Calculated properties

- HfO2 (Pca21), Si on Hf's site next to Si on Hf's site: HSE06 (remark: the host may rearrange around Si_Hf–Si_Hf(+2)) association energy for Fermi level at the host's own trapped hole's level (isolated defects minus complex) 0.74 eV
- gallium nitride, Li–Al defect pair (Li_Ga–Al_Ga): HSE06 association energy for Fermi energy at the valence band edge (isolated defects minus complex) 0.03 eV, association energy for Fermi energy at mid-gap (isolated defects minus complex) 0.05 eV, association energy for Fermi energy at the conduction band edge (isolated defects minus complex) 0.05 eV, association energy for neutral pair from neutral constituents (isolated defects minus complex) 0.04 eV
- IGZO (P2/m, #10), Hf–Ga defect pair (Hf_In–Ga_Zn), alloy in an ordered configuration: HSE06 association energy for Ga_Zn¹⁺ + Hf_In¹⁺ → (Ga_Zn–Hf_In)²⁺ (isolated defects minus complex) -0.23 eV
- bixbyite scandium oxide, vacancy–Si defect pair (V_O–Si_Sc): PBE0 association energy for Si_Sc¹⁺ + V_O²⁺ → (Si_Sc–V_O)³⁺ (isolated defects minus complex) 0.68 eV, association energy for Si_Sc¹⁺ + V_O¹⁺ → (Si_Sc–V_O)²⁺ (isolated defects minus complex) 0.41 eV, association energy for Si_Sc¹⁺ + V_O⁰ → (Si_Sc–V_O)¹⁺ (isolated defects minus complex) 0.51 eV, association energy for Si_Sc¹⁻ + V_O⁰ → (Si_Sc–V_O)¹⁻ (isolated defects minus complex) 1.15 eV
- rhombohedral LaAlO3 (R-3c), Mg on Al's site next to a vacancy of O: r²SCAN (remark: a level of Mg_Al–v_O may be missing) association energy for Mg_Al¹⁻ + V_O²⁺ → (Mg_Al–V_O)¹⁺ (isolated defects minus complex) 0.44 eV, association energy for Mg_Al¹⁻ + V_O¹⁺ → (Mg_Al–V_O)⁰ (isolated defects minus complex) 0.33 eV, association energy for Mg_Al¹⁻ + V_O⁰ → (Mg_Al–V_O)¹⁻ (isolated defects minus complex) 0.12 eV
- gallium arsenide, Cu–C defect pair (Cu_Ga–C_As): HSE06 (remark: C_As–Cu_Ga(0) may not be converged) association energy for Fermi energy at the valence band edge (isolated defects minus complex) -0.26 eV, association energy for neutral pair from neutral constituents (isolated defects minus complex) -0.26 eV
- wurtzite AlN (P63mc), Li on Al's site next to O on N's site: r²SCAN association energy for Li_Al⁰ + O_N¹⁺ → (Li_Al–O_N)¹⁺ (isolated defects minus complex) 1.00 eV, association energy for Li_Al¹⁻ + O_N¹⁺ → (Li_Al–O_N)⁰ (isolated defects minus complex) 1.53 eV, association energy for Li_Al²⁻ + O_N¹⁺ → (Li_Al–O_N)¹⁻ (isolated defects minus complex) 2.10 eV
- silicon, Te–Pt defect pair (Te_Si–Pt_Si): r²SCAN association energy for Pt_Si⁰ + Te_Si²⁺ → (Pt_Si–Te_Si)²⁺ (isolated defects minus complex) 0.78 eV, association energy for Pt_Si⁰ + Te_Si¹⁺ → (Pt_Si–Te_Si)¹⁺ (isolated defects minus complex) 1.10 eV, association energy for Pt_Si¹⁻ + Te_Si¹⁺ → (Pt_Si–Te_Si)⁰ (isolated defects minus complex) 1.27 eV